First-principles data

| formula | symmetry | case | method | remark | result |
|---|---|---|---|---|---|
| BaSmCuO₅B | P4bm, tetragonal | - | DFT-r2SCAN | - | electron effective mass m* 1.00 m_0 |
| NiV | P4/mmm, tetragonal | - | DFT-r2SCAN | without LO-TO splitting | highest Γ-point phonon frequency 287 cm^-1 |
| (010) Pt₆Mg₅Ca surface | Cmmm, orthorhombic | 6.4 Å film | DFT-HSE06 | - | workfunction 4.18 eV |
| ZrHf₃CN₃ | Pmm2, orthorhombic | - | DFT-r2SCAN | - | e-ph coupling constant 0.648; mean free path of electrons at 300 K 6.308 nm |
| La2OsIrSi4 | Amm2 | - | vdW-DF-C09 | doubtful: it includes the strain energy of another functional's geometry | formation enthalpy -0.83 eV/atom |
| CaBa₂Si₄B₂O₁₄ | I4̄2m, tetragonal | - | DFT-r2SCAN | - | elastic stiffness constant C11 172 GPa; elastic stiffness constant C12 78.4 GPa; elastic stiffness constant C13 52.8 GPa; elastic stiffness constant C33 144 GPa; elastic stiffness constant C44 44.7 GPa; elastic stiffness constant C66 47.7 GPa |
| C₁₂H₈AgF₆N₆P | P1̄, triclinic | - | r2SCAN+rVV10 | - | 2p orbital population per N atom (occupied states) 3.1; N 2p-band center vs. VBM (occupied states) -5.43 eV; 1s orbital population per H atom (occupied states) 0.6; H 1s-band center vs. VBM (occupied states) -6.72 eV; 2p orbital population per F atom (occupied states) 5.4; F 2p-band center vs. VBM (occupied states) -6.11 eV |
| ZnPd₂Mg₈ | Cm, monoclinic | - | DFT-r2SCAN | - | unscreened plasma energy of the conduction electrons 5.80 eV; smallest eigenvalue of the unscreened plasma frequency tensor 5.06 eV; lowest volume plasmon energy Ep 11.32 eV; −ε1/ε2 at 633 nm 1.0; total solar absorptance of an opaque surface 21 %; visible light transmission (VLT) through a 10 nm film 24 % |
| Li2Zn6FeGaO8(CO3)2 | Pc | - | r2SCAN+U | - | shear modulus 35 GPa; Young's modulus 95 GPa |
| VTa₂Sr₃O₉ | P3̄m1, trigonal | - | r2SCAN+U | without LO-TO splitting | highest Γ-point phonon frequency 847 cm^-1 |
| single-layer SnO in contact with W(100) | - | - | r2SCAN+rVV10 with HSE06 band edges | the sheet didn't stay whole; this method failed a lab check: a barrier's change between two contacts, against spectra | electron injection barrier 1.99 eV; hole injection barrier 2.00 eV |
| CoNi2Bi2S2 | I212121 | - | r2SCAN+rVV10 | the magnetic order is undecided | maximum atomic magnetic moment μ_max 0.89 Bohr magnetons; volume magnetization μ0M 0.09 T; abs(P(EF)) 24 %; lowest energy among non-FM spin configurations, referenced to FM 2 meV per magnetic atom |
| Nb₂MnCa₂O₈ | C2/c, monoclinic | - | r2SCAN+U | - | effective hole mass along the ab-plane normal 4.0 m_0 |
| plutonium | Fddd, orthorhombic | +3.6% biaxial strain in the (010) plane, other dimensions held | MACE-MPA-0 (machine-learned potential) | without LO-TO splitting | highest Γ-point phonon frequency 126 cm^-1 |
| MoCrF₆ | R3̄, rhombohedral | at 600 K | r2SCAN+U | - | median mean free path of heat-carrying phonons 15 nm; median vg of heat-carrying phonons 3.5 km/s; median lifetime of heat-carrying phonons 4.2 ps |
| Sn₄ZnMg₃Sr₂ | P4̄m2, tetragonal | - | DFT-r2SCAN | - | crystal density 4.84 g/cm³ |
| RbKSb2S4 | C2 | - | r2SCAN+rVV10 | - | mean Bader charge on rubidium atoms 0.81 e; mean Bader charge on potassium atoms 0.83 e; mean Bader charge on antimony atoms 1.19 e; mean Bader charge on sulfur atoms -1.00 e |
| Cu₃Pt₄Ge | I4/mmm, tetragonal | - | DFT-r2SCAN | - | ε′(633 nm) -1.8; imaginary part of the relative permittivity at 633 nm 22 |
| alpha-magnesium silver antimonide | - | antimony interstitial | DFT-HSE06 | further charges may be stable | acceptor ionization energy (0/−1) 0.00 eV; acceptor level (0/−1) below Ec 0.30 eV |
| (112) copper aluminate surface | P4₁22, tetragonal | - | r2SCAN+U | - | surface energy σ 1.55 J m-2 |
| C14H18N2S6 | P-1 | - | r2SCAN+rVV10 | - | hole effective mass at 13° from [110] 1.6 m_0; hole effective mass at 14° from [11̄0] 6.8 m_0 |
| Sc₂CeBr₆ | C2/m, monoclinic | - | r2SCAN+rVV10 | - | formation enthalpy -1.80 eV/atom |
| silver aluminum sulfide | R3̄m, rhombohedral | - | DFT-r2SCAN | - | theoretical derivative of the smallest direct gap with respect to ln V 0.79 eV; bulk modulus 72.9 GPa |
| GaFeBi₂O₆ | P1, triclinic | - | r2SCAN+U | - | B/G ratio 1.77; P-wave velocity VP 4.24 km/s; transverse sound velocity 2.41 km/s; average speed of sound 2.68 km/s; ΘD 336 K; minimum lattice thermal conductivity κ_min 0.89 W/(m·K) |